r2SCAN run on HfSSe in P3m1, P substituting for Se, 1 in 9 (remark: doubtful: it includes the strain energy of another functional's geometry) finished: substitution energy E_sub = 2.48 eV